With r2SCAN+rVV10, we obtain for orthorhombic Y$_2$GaBi (Cmcm) an E above hull of 62 meV atom⁻¹, an E$_{coh}$ of 4.46 eV atom⁻¹, an electronic density of states at the Fermi level N(E$_F$) of 0.35 per eV per atom, a Sommerfeld constant without mass enhancement of 3.24 mJ/(mol K²), a volumetric mass density of 6.87 g/cm³ and a spin-orbit-corrected formation energy per atom of -0.890 eV atom⁻¹.